DFT results

| compound | symmetry | case | method | computed surface electronic gap [eV] |
|---|---|---|---|---|
| YI3 | R-3 | (10-17) surface, ending in I over I and Y | r²SCAN+rVV10 | 3.09 |
| orthorhombic lithium orthogermanate (Li₄GeO₄) | Cmcm | (111) facet, outermost layer O, subsurface Li and 2 Li | r²SCAN | 4.48 |
| chalcopyrite copper gallium ditelluride(110) slab | I4̄2d | outermost layer CuGaTe₂, subsurface CuGaTe₂ | r²SCAN+rVV10 | 0.78 |
| monoclinic rubidium ozonide (RbO₃) | P2₁/c | (101̄) facet, outermost layer O, subsurface Rb | r²SCAN | 1.52 |
| Cs3W2Cl9 | P63/mmc | (10-10) surface, ending in half a plane of CsCl over 2 Cl, CsW, Cl, 2 Cl, Cl, CsW, 2 Cl, CsCl and 2 Cl | r²SCAN+U+rVV10 | 3.99 |